Task: estimate the r²SCAN with HSE06 band edges result for a vacant strontium site in Sr2TiO(PO4)2 (Cc) (Wyckoff position 4a at (-0.0, 0.04, -0.0), chemical potentials most favourable to the defect).
Answer: E_f(q = +1, EF = E_VBM) 2.45 eV, E_f(q = 0, EF = E_VBM) 3.78 eV, E_f(q = -1, EF = E_VBM) 4.94 eV and E_f(q = -2, EF = E_VBM) 6.46 eV

Task: estimate the r²SCAN with HSE06 band edges result for a lanthanum-for-strontium substitution in strontianite (strontium carbonate) (Pnma) (under the most favorable growth conditions for the defect).
Answer: E_f(q = +1, EF = E_VBM) -3.10 eV, E_f(q = 0, EF = E_VBM) 2.23 eV and E_f(q = -1, EF = E_VBM) 6.06 eV

Task: estimate the r²SCAN with HSE06 band edges result for a vacant potassium site in K6Si2O7 (P21/c) (at (0.47, 0.15, 0.09), Wyckoff 4e, for the growth condition that minimizes the defect's E_f) (remark: further charges may be stable).
Answer: E_f(q = 0, EF = E_VBM) 0.93 eV and E_f(q = -1, EF = E_VBM) 2.50 eV

Task: estimate the r²SCAN+rVV10 with HSE06 band edges result for a terbium-for-calcium substitution in BaCaMgAsP (Cmc21) (under the most favorable growth conditions for the defect) (remark: further charges may be stable).
Answer: E_f(q = +1, EF = E_VBM) -0.60 eV and E_f(q = 0, EF = E_VBM) 0.69 eV